Computed values

[HSE06 hybrid DFT] PdNi₃Ti₂ZrAs₄ (space group Pm): calculated VBM–CBM gap = 0.00 eV
[r²SCAN+rVV10] TaUPbS₆ (space group P3̄1c): calculated VBM–CBM gap = 0.46 eV
[HSE06 hybrid DFT] Rb11O5Br (space group C2/m): calculated VBM–CBM gap = 1.58 eV
[TPSSh] CuLuO₂ (space group P6₃/mmc): calculated VBM–CBM gap = 3.33 eV
[HSE06 hybrid DFT] RbSbO(OH)4 (space group P-1): calculated VBM–CBM gap = 5.41 eV
[AM05] GaBa₅ (space group P4/mmm): calculated VBM–CBM gap = 0.00 eV
[HSE06 hybrid DFT] VCr₂Te₆ (space group C2/m): calculated VBM–CBM gap = 0.00 eV
[r2SCAN meta-GGA] Cr₂YNaO₈ (space group I4̄m2): calculated VBM–CBM gap = 2.44 eV
[GW (G₀W₀@r²SCAN)] InHgMoF₆ (space group P312), using the MoZnInF₆ cell parameters: calculated VBM–CBM gap = 2.20 eV
[HSE06 hybrid DFT] C8H9BO5 (space group P-1): calculated VBM–CBM gap = 4.25 eV
[GW (G₀W₀@r²SCAN)] Y₃O₃S (space group R3̄): calculated VBM–CBM gap = 1.83 eV
[HSE06 hybrid DFT] Ag2ZnAuF6 (space group P-1): calculated VBM–CBM gap = 2.22 eV